Computed values

Crystal & Space group & Case & Theory & Remark & Result \\
\hline
La2Ir5AlB2 & P4/mbm & - & r²SCAN & - & DOS at E$_{F}$ 0.25 per eV per atom \\
MgHfNi$_{2}$Bi$_{2}$ & I-42d & holes & r2SCAN + spin-orbit coupling & The undoped crystal's own electrons and holes change the coefficient by 10 μV/K or more up to 10¹⁸ per cm³ at 300 K, up to 10¹⁹ at 600 K and up to 10²⁰ at 900 K, and the second set's often at heavier doping and lower temperature too. Those values hang on the gap, and on giving electrons and holes the same relaxation time. HSE06 gives these bands a gap of 0.26 eV & maximum power factor per unit relaxation time (PF/τ) at room temperature 5.6 ×10¹⁰ W/(m K² s); maximum power factor per unit relaxation time (PF/τ) at 600 K 19 ×10¹⁰ W/(m K² s); maximum power factor per unit relaxation time (PF/τ) at 900 K 40 ×10¹⁰ W/(m K² s) \\
Zr$_{3}$CdH & Pm-3m & - & r²SCAN & - & ε$_{2}$ at 3 eV excluding the intraband (Drude) term 16; ε$_{2}$ at 5 eV excluding the intraband (Drude) term 4.4 \\
melanothallite (Cu$_{2}$OCl$_{2}$) & - & - & r2SCAN shifted to the HSE06 gap & - & direct absorption edge (α = 1 μm⁻¹) 3.26 eV; computed excess of the optical onset over the energy gap 0.12 eV; direct absorption edge (α = 10 μm⁻¹) 3.34 eV; coefficient of direct absorption for 589 nm light 0.00 per μm; ideal PCE at 0.5 μm absorber thickness (direct transitions only) 2.6 % \\